Q: What does r2SCAN give for interstitial P in Zr2GaC [P63/mmc] (remark: with one Ga atom pushed out of its site, with the framework broken)?
A: The P binding energy (one added atom) is 2.32 eV.

Task: estimate the optPBE-vdW result for VNO$_{2}$F$_{6}$ [Cmmm, no. 65] (remark: doubtful).
Answer: orientationally averaged effective hole mass (harmonic average) 5.954 m_e

Task: estimate the rev-vdW-DF2 result for La$_{2}$GeI$_{2}$ [R$\bar{3}$m, no. 166] (P = 2 GPa) (remark: doubtful: the gap is so narrow that the bands may be inverted).
Answer: orientationally averaged effective hole mass (harmonic average) 0.301 m_e

Q: What does r2SCAN give for K$_{3}$PdH$_{3}$ [P4$_{2}$/mnm, no. 136]?
A: The average QTAIM charge of K is 0.78 e, the average QTAIM charge of Pd is -0.62 e and the average QTAIM charge of H is -0.57 e.

Task: estimate the r²SCAN+rVV10 result for TaPtTe$_{5}$ [Cmcm, no. 63].
Answer: avg. Im ε$_{inter}$ for λ from 800 to 2500 nm 22

Task: estimate the r2SCAN result for Pd7PtAg4 [P-1].
Answer: Pd 4d projected DOS at the Fermi level (states/eV per Pd atom) 1.16, Pt 5d projected DOS at the Fermi level (states/eV per Pt atom) 1.87 and Ag 4d projected DOS at the Fermi level (states/eV per Ag atom) 0.089

Task: estimate the r2SCAN result for SrMgSn(PO$_{4}$)$_{2}$ [P$\bar{1}$, no. 2].
Answer: electron m* at 5° relative to the a axis 0.88 m_e, conduction-band effective mass at 8° to the b direction 9.2 m_e and electron effective mass m$_{e}$* at 8° from the (001) normal 29 m_e

Task: estimate the r2SCAN result for LaNiCu$_{2}$ [R3m, no. 160].
Answer: Ni–Cu nearest-neighbor distance 2.42 Å, Cu–Cu nearest-neighbor distance 2.45 Å and La–Cu nearest-neighbor distance 2.84 Å

Q: What does r2SCAN give for Sc$_{2}$Hf$_{3}$Fe$_{2}$ [C2/m, no. 12]?
A: The C$_{46}$ is 1.3 GPa.

Task: estimate the r²SCAN+rVV10 result for RbNa$_{2}$VS$_{4}$ [I$\bar{4}$2m, no. 121].
Answer: distance to the convex hull 37 meV/atom, cohesive energy (E$_{coh}$) 3.80 eV atom⁻¹ and mass density 2.46 g/cm3

Task: estimate the r²SCAN+U result for Mn$_{3}$(PO$_{4}$)$_{2}$ (manganese(II) phosphate) [P$\bar{1}$, no. 2].
Answer: P–O nearest-neighbor distance 1.53 Å and Mn–O nearest-neighbor distance 2.08 Å

Task: estimate the r2SCAN result for ScRu4ZnGa2 [P4/mmm].
Answer: number of electrons in occupied 3d states per Sc atom 1.8, centroid of the occupied Sc 3d PDOS (E$_{F}$ = 0) -2.13 eV, number of electrons in occupied 4d states per Ru atom 7.5, centroid of the occupied Ru 4d PDOS (E$_{F}$ = 0) -1.96 eV, number of electrons in occupied 3d states per Zn atom 9.9 and centroid of the occupied Zn 3d PDOS (E$_{F}$ = 0) -7.05 eV